VNiSb2 (Pnma) was studied in DFT-r2SCAN, where its energy above the ground-state hull equals 153 meV atom⁻¹, its cohesive energy equals 3.72 eV/atom, its DOS at EF equals 0.43 per eV per atom, its band-structure Sommerfeld coefficient γ_band equals 4.08 mJ/(mol K²), its volumetric mass density equals 8.00 g/cc and its formation energy with SOC equals -0.109 eV/atom.
Within DFT-r2SCAN, Sr3Ge2N2 (P2_1/m) is found to have an energy above the ground-state hull of 0.0 meV atom⁻¹, a cohesive energy of 4.06 eV/atom, a DOS at EF of 0.15 per eV per atom, a band-structure Sommerfeld coefficient γ_band of 2.52 mJ/(mol K²) and a volumetric mass density of 4.63 g/cc.
Within DFT-r2SCAN, YCr4Al8 (I4/mmm) is found to have an energy above the ground-state hull of 0.0 meV atom⁻¹, a cohesive energy of 3.91 eV/atom, a DOS at EF of 0.28 per eV per atom, a band-structure Sommerfeld coefficient γ_band of 8.5 mJ/(mol K²) and a volumetric mass density of 4.04 g/cc.
Sr3Hg2P4 (C2/m) was studied in r2SCAN+rVV10, where its energy above the ground-state hull equals 36 meV atom⁻¹, its cohesive energy equals 3.26 eV/atom, its DOS at EF equals 0.05 per eV per atom, its band-structure Sommerfeld coefficient γ_band equals 1.17 mJ/(mol K²), its volumetric mass density equals 5.95 g/cc and its formation energy with SOC equals -0.883 eV/atom.
Within DFT-r2SCAN, CrFeAs2 (Pnnm) is found to have an energy above the ground-state hull of 45 meV atom⁻¹, a cohesive energy of 3.68 eV/atom, a DOS at EF of 0.49 per eV per atom, a band-structure Sommerfeld coefficient γ_band of 4.60 mJ/(mol K²) and a volumetric mass density of 6.66 g/cc.
Within r2SCAN+U, Ni3O2(BO3) (Pbam) is found to have an energy above the ground-state hull of 0.0 meV atom⁻¹, a DOS at EF of 0.13 per eV per atom, a band-structure Sommerfeld coefficient γ_band of 2.88 mJ/(mol K²) and a volumetric mass density of 5.41 g/cc.
Within DFT-r2SCAN, Ba2Pd5Si4 (Cmce) is found to have an energy above the ground-state hull of 0.0 meV atom⁻¹, a cohesive energy of 4.69 eV/atom, a DOS at EF of 0.36 per eV per atom, a band-structure Sommerfeld coefficient γ_band of 9.3 mJ/(mol K²) and a volumetric mass density of 6.92 g/cc.
Nb2PtGa3 (P63/mmc) was studied in DFT-r2SCAN, where its energy above the ground-state hull equals 0.0 meV atom⁻¹, its cohesive energy equals 5.08 eV/atom, its DOS at EF equals 0.25 per eV per atom, its band-structure Sommerfeld coefficient γ_band equals 3.48 mJ/(mol K²), its volumetric mass density equals 10.54 g/cc and its formation energy with SOC equals -0.561 eV/atom.
Ti3Cu5 (Fmmm) was studied in DFT-r2SCAN, where its energy above the ground-state hull equals 85 meV atom⁻¹, its cohesive energy equals 4.24 eV/atom, its DOS at EF equals 0.72 per eV per atom, its band-structure Sommerfeld coefficient γ_band equals 13.60 mJ/(mol K²) and its volumetric mass density equals 7.08 g/cc.
HfNb5C4 (C2/m) was studied in DFT-r2SCAN, where its energy above the ground-state hull equals 70 meV atom⁻¹, its cohesive energy equals 7.55 eV/atom, its DOS at EF equals 0.37 per eV per atom, its band-structure Sommerfeld coefficient γ_band equals 8.7 mJ/(mol K²), its volumetric mass density equals 8.59 g/cc and its formation energy with SOC equals -0.651 eV/atom.
CaGaIrO6 (P-31c) was studied in DFT-r2SCAN, where its energy above the ground-state hull equals 85 meV atom⁻¹, its cohesive energy equals 4.83 eV/atom, its DOS at EF equals 0.38 per eV per atom, its band-structure Sommerfeld coefficient γ_band equals 8.01 mJ/(mol K²), its volumetric mass density equals 5.86 g/cc and its formation energy with SOC equals -1.608 eV/atom.
Within DFT-r2SCAN, Li2La3In4 (C2/m) is found to have an energy above the ground-state hull of 3 meV atom⁻¹, a cohesive energy of 3.30 eV/atom, a DOS at EF of 0.23 per eV per atom, a band-structure Sommerfeld coefficient γ_band of 4.77 mJ/(mol K²) and a volumetric mass density of 5.99 g/cc.
Within DFT-r2SCAN, Hf3Rh2Ir (P-3m1) is found to have an energy above the ground-state hull of 77 meV atom⁻¹, a cohesive energy of 7.11 eV/atom, a DOS at EF of 0.82 per eV per atom, a band-structure Sommerfeld coefficient γ_band of 11.58 mJ/(mol K²), a volumetric mass density of 14.93 g/cc and a formation energy with SOC of -0.930 eV/atom.
Within DFT-r2SCAN, Y2FeC2 (C2/m) is found to have an energy above the ground-state hull of 28 meV atom⁻¹, a cohesive energy of 5.97 eV/atom, a DOS at EF of 0.46 per eV per atom, a band-structure Sommerfeld coefficient γ_band of 5.45 mJ/(mol K²) and a volumetric mass density of 5.34 g/cc.
Within DFT-r2SCAN, Hf3PdC (Cmcm) is found to have an energy above the ground-state hull of 0.0 meV atom⁻¹, a cohesive energy of 6.92 eV/atom, a DOS at EF of 0.55 per eV per atom, a band-structure Sommerfeld coefficient γ_band of 6.45 mJ/(mol K²), a volumetric mass density of 12.78 g/cc and a formation energy with SOC of -0.764 eV/atom.
NbV5Mo2 (I4/mmm) was studied in DFT-r2SCAN, where its energy above the ground-state hull equals 63 meV atom⁻¹, its cohesive energy equals 5.17 eV/atom, its DOS at EF equals 1.01 per eV per atom, its band-structure Sommerfeld coefficient γ_band equals 19.12 mJ/(mol K²) and its volumetric mass density equals 7.74 g/cc.